DFT results

When Sc3AlGaN5 (Cmcm) is calculated with PBE, the unit-cell volume is 427.4 Å³ and the number of formula units Z is 4. We ran SevenNet-l3i5 (machine-learned potential) on MgZnBr4 (Cmmm) and found that its unit-cell volume is 336.0 Å³ and its number of formula units Z is 2.